{"compound": "Li2AuBr3", "space_group": "C222", "method": "hybrid DFT (HSE06)", "volume of the unit cell (24 atoms) [Å³]": 673.2, "volume per atom [Å³]": 28.05}
{"compound": "Ge6PbSi5", "space_group": "#115", "method": "PET-OMAD-S (machine-learned potential)", "volume of the conventional unit cell [Å³]": 272.3, "number of formula units Z": 1}
{"compound": "Cu5Nb2Ti3", "space_group": "#156", "method": "DFT-PBEsol", "unit-cell volume [Å³]": 143.4, "number of atoms in the cell": 10}
{"compound": "CuNiSbSe3", "space_group": "#19", "method": "DFT (r2SCAN)", "volume of the conventional unit cell (Z = 4) [Å³]": 516.2}
{"compound": "S3Se2Sn3Te", "space_group": "#156", "method": "r2SCAN+rVV10", "unit cell volume (Z = 1) [Å³]": 230.4}
{"compound": "magnesite (magnesium carbonate)", "method": "TPSS", "volume of the unit cell (hexagonal axes) [Å³]": 284.0, "number of atoms in the cell": 30, "volume per atom [Å³]": 9.468}
{"compound": "BeCe3CrS7", "space_group": "#173", "method": "DFT (r2SCAN)", "cell volume V [Å³]": 522.0, "number of atoms in the cell": 24}
{"compound": "Ba2Nb2O10Te", "space_group": "#61", "method": "DFT (r2SCAN)", "unit cell volume [Å³]": 904.2, "number of atoms in the cell": 60}
{"compound": "BrPdSe", "space_group": "#131", "method": "r2SCAN+rVV10", "volume of the conventional unit cell [Å³]": 284.0, "number of formula units Z": 4}
{"compound": "Co3Mg2Si", "space_group": "#194", "method": "DFT (r2SCAN)", "unit-cell volume [Å³]": 158.6, "number of atoms in the cell": 12}
{"compound": "Ti2CSi", "space_group": "Pmmn", "method": "DFT (r2SCAN)", "unit cell volume [Å³]": 106.0, "number of atoms in the cell": 8, "volume per atom [Å³]": 13.25}
{"compound": "L12 Au3Pt", "space_group": "#221", "method": "PET-MAD-S 1.6 (machine-learned potential)", "volume of the conventional unit cell [Å³]": 68.58, "number of atoms in the cell": 4, "volume per atom [Å³]": 17.15}